Computed values

When Sc₂O₂(SeO₃) (P2₁/c, monoclinic) (600 K) is calculated with r2SCAN meta-GGA, the frequency below which heat is carried in 100 nm grains (50%) is 65 cm-1 and the frequency below which heat is carried in 100 nm grains (90%) is 370 cm-1.
When PdCrF₆ (P-1, triclinic) (300 K) is calculated with r²SCAN+U, the frequency below which heat is carried in 100 nm grains (50%) is 83 cm-1 and the frequency below which heat is carried in 100 nm grains (90%) is 198 cm-1.
We ran r²SCAN+rVV10 on Zn₄MnTe₅ (I-4, tetragonal) (300 K) and found that its frequency below which heat is carried in 100 nm grains (50%) is 44 cm-1 and its frequency below which heat is carried in 100 nm grains (90%) is 93 cm-1.
When SrMn₂P₂ (I4/mmm, tetragonal) (300 K) is calculated with r2SCAN meta-GGA, the frequency below which heat is carried in 100 nm grains (50%) is 81 cm-1 and the frequency below which heat is carried in 100 nm grains (90%) is 175 cm-1.
When Mn₃TiS₆ (R3, rhombohedral) (600 K) is calculated with r2SCAN meta-GGA, the frequency below which heat is carried in 100 nm grains (50%) is 68 cm-1 and the frequency below which heat is carried in 100 nm grains (90%) is 151 cm-1.
When MgTeO4 (P2/c) (at 300 K) is calculated with r2SCAN meta-GGA, the frequency below which heat is carried in 100 nm grains (50%) is 109 cm-1 and the frequency below which heat is carried in 100 nm grains (90%) is 334 cm-1.
We ran r2SCAN meta-GGA on Pr₂ThS₅ (Pnma, orthorhombic) (600 K) and found that its frequency below which heat is carried in 100 nm grains (50%) is 45 cm-1 and its frequency below which heat is carried in 100 nm grains (90%) is 116 cm-1.
We ran r2SCAN meta-GGA on uranium nitride chloride (P4/nmm, tetragonal) (300 K) and found that its frequency below which heat is carried in 100 nm grains (50%) is 111 cm-1 and its frequency below which heat is carried in 100 nm grains (90%) is 432 cm-1.
We ran r²SCAN+U on Bi₂NiO₆ (Pnnm, orthorhombic) (300 K) and found that its frequency below which heat is carried in 100 nm grains (50%) is 76 cm-1 and its frequency below which heat is carried in 100 nm grains (90%) is 150 cm-1.
When ferric selenite (P6₃/m, hexagonal) (300 K) is calculated with r²SCAN+U, the frequency below which heat is carried in 100 nm grains (50%) is 50 cm-1 and the frequency below which heat is carried in 100 nm grains (90%) is 143 cm-1.
When BaSr₄O₅ (C2/m, monoclinic) (300 K) is calculated with r2SCAN meta-GGA, the frequency below which heat is carried in 100 nm grains (50%) is 71 cm-1 and the frequency below which heat is carried in 100 nm grains (90%) is 228 cm-1.
We ran r2SCAN meta-GGA on Ba4PtTi2O10 (Cmce) (at 600 K) and found that its frequency below which heat is carried in 100 nm grains (50%) is 65 cm-1 and its frequency below which heat is carried in 100 nm grains (90%) is 460 cm-1.